Simulation summary

Within r2SCAN, monoclinic Mg₂Zn₄SSe₂Te₃ (Pm, No. 6) is found to have a mean distance from Zn to its 4 nearest neighbours of 2.551 Å and a mean distance from Mg to its 4 nearest neighbours of 2.643 Å.